Calculated properties

Compound; Space group; Method; Computed band gap [eV]
C15H15N3O2S; P-1; HSE06; 3.28